TaO$_{2}$I (Cmcm); PBEsol, harmonic; lowest Γ-point optical phonon frequency (PBEsol, negative if imaginary) 41 cm^-1; GGA-PBEsol frequency of the top Gamma-point phonon excluding the LO shift 782 cm^-1; lowest cell-doubling zone-boundary phonon frequency from PBEsol (imaginary frequencies given as negative) 10 cm^-1; GGA-PBEsol frequency of the leading phonon instability (negative, 0 if absent) 0 cm^-1; highest phonon frequency calculated with PBEsol 919 cm^-1; average phonon frequency (PBEsol) 287 cm^-1
Nb$_{5}$Cu$_{4}$Si$_{4}$ (I4/m), +1% (001) biaxial strain, out-of-plane dimension fixed; PBE; density of states within about 0.4 eV of the Fermi energy 0.360 states/eV per atom; elastic strain energy 3.445 meV atom⁻¹; ⟨σ$_{∥}$⟩ (tension positive) 3.936 GPa